A neutral S vacancy (site 4 of 4) in SnPt2S4Se2 (P3m1) (36-atom cell, from the pure elements) was studied in vdW-DF-cx (remark: doubtful: it relaxed to a cell whose proportions differ from the given one's by over 8%), where its formation energy equals 2.74 eV.
C13H13NO6 (P-1) was studied in r2SCAN+rVV10, where its distance to the next valence band equals 0.28 eV.
Within r2SCAN+D3(BJ), ZrOHI (R-3m) (pressurized to 8 GPa) is found to have a calculated smallest direct gap of 2.630 eV.
indium(II) sulfide (Pnnm) ((001) in-plane biaxial strain of +0.8%) was studied in PBEsol on HSE06 bands with spin–orbit coupling, where its electron mobility at 300 K (mean over directions) equals 80.43 cm²/(V s), its electron mobility at 300 K (in the strained plane, on average) equals 83.45 cm²/(V s), its electron mobility at 300 K (normal to the strained plane) equals 74.40 cm²/(V s), its hole mobility at 300 K (mean over directions) equals 58.29 cm²/(V s), its hole mobility at 300 K (in the strained plane, on average) equals 60.16 cm²/(V s) and its hole mobility at 300 K (normal to the strained plane) equals 54.56 cm²/(V s). Measurements on unstrained InS (orthorhombic, Pnnm) find an electron mobility of 50 cm²/(V s).
PbS3 (P21/m) was studied in r2SCAN with spin–orbit coupling (remark: The undoped crystal's own electrons and holes change the coefficient by 10 μV/K or more up to 10¹⁸ per cm³ at 600 K and up to 10¹⁹ at 900 K, and the second set's often at heavier doping and lower temperature too. Those values hang on the gap, and on giving electrons and holes the same relaxation time. r2SCAN usually makes a gap too narrow. HSE06 gives these bands a gap of 0.60 eV), where its undoped conductivity over relaxation time (300 K) equals 0.0012 ×10¹⁸ per Ω m s, its undoped conductivity over relaxation time (600 K) equals 0.11 ×10¹⁸ per Ω m s and its undoped conductivity over relaxation time (900 K) equals 0.66 ×10¹⁸ per Ω m s.
Within DFT-r2SCAN, K2Ra2BaO4 (Cm) is found to have a shear modulus of 18 GPa and a Young's modulus of 46 GPa.
zinc tin diarsenide (R3m) (absolute temperature 300 K) was studied in r2SCAN+rVV10, where its median free path (heat carriers) equals 180 nm, its median speed (heat carriers) equals 2.2 km/s and its median lifetime (heat carriers) equals 85 ps.
SbAsTeSe2 (R3m) was studied in r2SCAN+rVV10 (remark: without LO-TO splitting), where its highest zone-center phonon equals 218 cm-1.
FeGaAl (Pmmm) was studied in WC, where its calculated band gap equals 0.00 eV.
Within DFT-r2SCAN, a ThTc2SiC(130) slab (Cmcm) is found to have a work function of 4.22 eV.
Within DFT (LDA), YGaI2Cl2 (P-1) is found to have a calculated band gap of 1.21 eV.
Within r2SCAN+rVV10, the (02-21) surface of GeTe2 (P-3m1) is found to have a surface energy of 0.29 J/m2.
Within DFT-HSE06, Lu2BeSiO6 (P2_1/c) is found to have a calculated least direct gap of 8.06 eV.
Within TPSS, V2WC2 (Cmc2_1) (remark: doubtful: it includes the strain energy of another functional's geometry) is found to have a formation energy of -0.41 eV/atom.
Within DFT-r2SCAN, Pa3Be2Si4 (C2/m) is found to have a mean interband ε2 from 800 to 2500 nm of 42.
Within DFT-r2SCAN, BaP3 (C2/m) is found to have a mean phonon frequency of 221 cm-1, a Debye temperature of the mean phonon frequency of 423 K, a widest phonon gap of 32 cm-1, a zero point energy of 41.0 meV/atom and an isochoric specific heat at 298 K of 0.385 J/(g K).
Within r2SCAN+rVV10, Sn2AsSe4 (Cc) is found to have a calculated band gap of 0.00 eV.
CuPd5Te8 (F-43m) was studied in r2SCAN+rVV10, where its elastic constant (C11) equals 101 GPa, its elastic constant (C12) equals 70.2 GPa and its elastic constant (C44) equals 17.8 GPa.
Within DFT-HSE06, interstitial H in Cu2MoS4 (P-42m) is found to have a transition level above valence band (+1/0) of 0.83 eV and a transition level below conduction band (+1/0) of 1.00 eV.
Within derived from AMSET without the carriers' screening of phonons (r2SCAN's bands fitted to HSE06's, with spin-orbit coupling), and from the phonons' Boltzmann equation (r2SCAN), shirokshinite (KNaMg2Si4O10F2) is found to have a peak figure of merit with electrons at 600 K for the lattice scaled from 300 K of 0.0163.
CoZnSb (Pnma) was studied in DFT-r2SCAN, where its mean Bader charge (Co) equals -0.22 e, its mean Bader charge (Zn) equals 0.32 e and its mean Bader charge (Sb) equals -0.10 e.
Within DFT-r2SCAN, Sc2ZrAl5 (I4/mmm) is found to have a formation energy of -0.49 eV/atom.
CsPd2Sb (Pmmn) was studied in r2SCAN+rVV10, where its energy of the cheapest swap of two unlike atoms equals 1.93 eV.
Within PBEsol+DMFT, Hf3TiP4 (P-6m2) is found to have a largest lasting moment of a d shell in the paramagnet of 0.095 μB, a largest instantaneous moment of a d shell of 1.601 μB and a mass enhancement of the quasiparticles of 1.067.